Computed values

When NbMnP (Pnma) (j: 0.38, double counting: fixed, bands: r2scan, kelvin: 600) is calculated with r2SCAN+DMFT at 600 K with J = 0.38 eV and a fixed double counting, paramagnetic, the paramagnetic DMFT band gap is 0.0 eV, the DMFT long-time local moment along one axis in the paramagnetic state, maximum over sites is 0.58 Bohr magnetons and the largest instantaneous local magnetic moment along one axis from DMFT is 1.81 Bohr magnetons.

We ran r2SCAN+DMFT at 600 K with a fixed double counting, paramagnetic on CaNiGeN (#129) (double counting: fixed, bands: r2scan, kelvin: 600) and found that its paramagnetic DMFT band gap is 0.0 eV, its DMFT mass enhancement 1/Z is 1.13, its linear specific-heat coefficient γ (DMFT, per f.u.) is 3.4 mJ/(mol K²), its DMFT long-time local moment along one axis in the paramagnetic state, maximum over sites is 0.02 Bohr magnetons and its largest instantaneous local magnetic moment along one axis from DMFT is 0.976 Bohr magnetons.

When TiCoSi (Pnma) is calculated with r2SCAN+DMFT at 600 K with a fixed double counting, paramagnetic, the paramagnetic DMFT band gap is 0.0 eV, the DMFT mass enhancement 1/Z is 1.20, the linear specific-heat coefficient γ (DMFT, per f.u.) is 7.6 mJ/(mol K²), the largest instantaneous local magnetic moment along one axis from DMFT is 1.59 Bohr magnetons and the DMFT long-time local moment along one axis in the paramagnetic state, maximum over sites is 0.10 Bohr magnetons.

When ThFe₂GeC (#63) (double counting: fixed, bands: pbesol, kelvin: 600) is calculated with PBEsol+DMFT at 600 K with a fixed double counting, paramagnetic, the paramagnetic DMFT band gap is 0.0 eV, the DMFT mass enhancement 1/Z is 2.00, the linear specific-heat coefficient γ (DMFT, per f.u.) is 27.9 mJ/(mol K²), the DMFT long-time local moment along one axis in the paramagnetic state, maximum over sites is 0.85 Bohr magnetons and the largest instantaneous local magnetic moment along one axis from DMFT is 1.99 Bohr magnetons.

When Hf₃FeCo₂N (#227) (double counting: fixed, kelvin: 600) is calculated with r2SCAN+DMFT at 600 K with a fixed double counting, paramagnetic, the paramagnetic DMFT band gap is 0.0 eV, the DMFT long-time local moment along one axis in the paramagnetic state, maximum over sites is 0.90 Bohr magnetons and the largest instantaneous local magnetic moment along one axis from DMFT is 2.01 Bohr magnetons.

We ran PBEsol+DMFT at 600 K with a fixed double counting, paramagnetic on hexagonal MnNiGa and found that its paramagnetic DMFT band gap is 0.0 eV, its largest instantaneous local magnetic moment along one axis from DMFT is 3.58 Bohr magnetons and its DMFT persistent local moment is 3.39 Bohr magnetons.

When Zr₂VMn₃ (#194) (double counting: fixed, bands: pbesol, kelvin: 600) is calculated with PBEsol+DMFT at 600 K with a fixed double counting, paramagnetic, the paramagnetic DMFT band gap is 0.0 eV, the DMFT mass enhancement 1/Z is 2.20, the linear specific-heat coefficient γ (DMFT, per f.u.) is 46.5 mJ/(mol K²), the DMFT long-time local moment along one axis in the paramagnetic state, maximum over sites is 1.22 Bohr magnetons and the largest instantaneous local magnetic moment along one axis from DMFT is 2.46 Bohr magnetons.

We ran r2SCAN+DMFT at 600 K with a fixed double counting, paramagnetic on Co₂B (#140) (double counting: fixed, kelvin: 600) and found that its paramagnetic DMFT band gap is 0.0 eV. In the lab, Co2B (I4/mcm) shows a band gap of 0 eV (a metal, no gap).